Simulation summary

PET-OMat-S (machine-learned potential) predicts that CdHg4Zn3S8 (R3m) has a cell volume V (hexagonal axes) of 1162 Å³ and a number of formula units Z of 3.